Simulation summary

## Ca$_{4}$U$_{2}$O$_{9}$ [P3c1]
DFT (r2SCAN) results
ΔE$_{f}$: -3.47 eV atom⁻¹

## rocksalt SrTe
hybrid DFT (HSE06) results
ΔE$_{f}$: -1.96 eV atom⁻¹

## Ra$_{4}$CuO$_{5}$ [Immm]
r2SCAN+rVV10 results
ΔE$_{f}$: -2.29 eV atom⁻¹

## FeGa$_{2}$Te$_{4}$ [I$\bar{4}$]
r2SCAN+rVV10 results
ΔE$_{f}$: -0.27 eV atom⁻¹

## CdSnS2 [P-6m2]
DFT (r2SCAN) results
ΔE$_{f}$: -0.46 eV atom⁻¹

## Y$_{2}$ScGe$_{2}$ [Pnma]
DFT (r2SCAN) results
ΔE$_{f}$: -0.86 eV atom⁻¹

## Cs$_{2}$UO$_{4}$ [I4/mmm]
hybrid DFT (HSE06) results
ΔE$_{f}$: -2.75 eV atom⁻¹
experiment: formation enthalpy = -1927.1 kJ/mol (powder, 298.15 K, from sulphate cycle, solution calorimetry)

## BaTi4O9 [Pmmn]
DFT (r2SCAN) results
ΔE$_{f}$: -3.37 eV atom⁻¹

## Li$_{3}$Ni$_{2}$RhO$_{6}$ [C2/m]
DFT (r2SCAN) results
ΔE$_{f}$: -1.51 eV atom⁻¹

## Heusler TiCu2In [Fm-3m]
rev-vdW-DF2 results
remark: doubtful: it includes the strain energy of another functional's geometry
ΔE$_{f}$: -0.12 eV atom⁻¹

## HfPdPb [F-43m]
DFT-PBEsol results
ΔE$_{f}$: -0.48 eV atom⁻¹

## CuP$_{4}$S$_{3}$Br [P$\bar{1}$]
r2SCAN+rVV10 results
ΔE$_{f}$: -0.26 eV atom⁻¹

## Hf5NiOs4 [Cmcm]
DFT (r2SCAN) results
ΔE$_{f}$: -0.69 eV atom⁻¹

## Lu2FeO5 [C2/c]
r2SCAN+U results
ΔE$_{f}$: -2.91 eV atom⁻¹

## Cs$_{3}$SeI [Pnma]
r2SCAN+rVV10 results
ΔE$_{f}$: -1.41 eV atom⁻¹

## NaVF$_{3}$ [Fddd]
r2SCAN+rVV10 results
ΔE$_{f}$: -2.99 eV atom⁻¹

## Bi2Sn2Se2S3 [Pnma]
r2SCAN+rVV10 results
ΔE$_{f}$: -0.43 eV atom⁻¹

## Rb$_{3}$Cr$_{4}$O$_{12}$ [R3]
r2SCAN+U results
ΔE$_{f}$: -1.94 eV atom⁻¹

## Mg3Cu4Be5 [P1]
DFT (r2SCAN) results
ΔE$_{f}$: -0.07 eV atom⁻¹

## ThCoGe [P4/nmm]
DFT (r2SCAN) results
ΔE$_{f}$: -0.61 eV atom⁻¹

## RbH$_{2}$SBr [Pmma]
r2SCAN+rVV10 results
ΔE$_{f}$: -0.87 eV atom⁻¹

## CsBaBi [Pnma]
r2SCAN+rVV10 results
ΔE$_{f}$: -0.93 eV atom⁻¹

## MoVC [P3m1]
optB86b-vdW results
ΔE$_{f}$: -0.36 eV atom⁻¹

## TaWN [P3m1]
PET-MAD-S 1.6 (machine-learned potential) results
ΔE$_{f}$: -0.44 eV atom⁻¹

## Ba$_{3}$Cd$_{2}$As$_{4}$ [C2/m]
r2SCAN+rVV10 results
ΔE$_{f}$: -1.06 eV atom⁻¹

## CaYTi$_{2}$O$_{6}$ [R3], no spin
DFT (r2SCAN) results
ΔE$_{f}$: -3.38 eV atom⁻¹

## Ba$_{2}$Ag$_{2}$BiAs [P$\bar{3}$m1], 2 + 2 superlattice
PET-MAD-S 1.6 (machine-learned potential) results
ΔE$_{f}$: -0.86 eV atom⁻¹

## MoSi2C3 [P3m1]
PET-OMat-S (machine-learned potential) results
ΔE$_{f}$: 0.10 eV atom⁻¹

## BaBC3N3 [R-3c]
DFT (r2SCAN) results
ΔE$_{f}$: -0.33 eV atom⁻¹

## Rb$_{2}$AgInI$_{6}$ [P2$_{1}$/c]
r2SCAN+rVV10 results
ΔE$_{f}$: -0.99 eV atom⁻¹

## Hf$_{4}$Ta$_{2}$O$_{13}$ [P$\bar{1}$]
DFT-PBE results
ΔE$_{f}$: -3.14 eV atom⁻¹

## NaLi$_{2}$AlF$_{6}$ [R3]
r2SCAN+rVV10 results
ΔE$_{f}$: -3.48 eV atom⁻¹